{"formula": "Ca5Al2Bi6", "sg": "Pbam", "xc": "r2SCAN+rVV10", "field gradient Vzz (Al) [×10²¹ V/m²]": 1.24, "field gradient's asymmetry (Al)": 0.05, "quadrupole coupling size (Al) [MHz]": 4.39, "highest NQR line (Al) [MHz]": 1.32}
{"formula": "Ca2Rh3IrP4", "sg": "P-4m2", "xc": "r2SCAN", "field gradient Vzz (Ca) [×10²¹ V/m²]": 0.31, "field gradient's asymmetry (Ca)": 0.71, "quadrupole coupling size (Ca) [MHz]": 0.304, "highest NQR line (Ca) [MHz]": 0.062}
{"formula": "SrIrF6", "sg": "R-3", "xc": "r2SCAN", "field gradient Vzz (Sr) [×10²¹ V/m²]": -0.83, "field gradient's asymmetry (Sr)": 0.00, "quadrupole coupling size (Sr) [MHz]": 6.15, "highest NQR line (Sr) [MHz]": 1.02, "field gradient Vzz (F) [×10²¹ V/m²]": 16.5, "field gradient's asymmetry (F)": 0.20}
{"formula": "K3LiBe2H8", "sg": "P-3m1", "xc": "r2SCAN", "field gradient Vzz (Li) [×10²¹ V/m²]": 0.011, "field gradient's asymmetry (Li)": 0.00, "quadrupole coupling size (Li) [MHz]": 0.011, "highest NQR line (Li) [MHz]": 0.006, "field gradient Vzz (Be) [×10²¹ V/m²]": -0.23, "field gradient's asymmetry (Be)": 0.00}